DFT results

With a search for surface states (r2SCAN), we obtain for SrLaCuSe3 [Pnma] (face: (1 0 1)) a computed part of the energy gap Eg taken up by surface states of 0.85 eV, a computed extent of occupied surface states into the band gap of 0.85 eV and a computed intrusion of empty surface bands into the bulk gap of 0.00 eV.